Computed values

With GGA-PBEsol, we obtain for Co4MgIn3 [P4/mmm] a volume of 14.2 Å3/atom.

With r²SCAN, we obtain for half-Heusler ZrNiSb a density of states at the Fermi level of 0.55 per eV per atom.

Calculations on CsTbSnI6 [P312] with HSE (remark: 4f levels left out) yield a computed energy gap of 3.43 eV.

Calculations on TlCuPO4 [C2/c] with r²SCAN+U yield an average Bader volume per Tl atom of 30.8 Å³, an average Bader volume per Cu atom of 11.9 Å³, an average Bader volume per P atom of 2.8 Å³ and an average Bader volume per O atom of 14.8 Å³.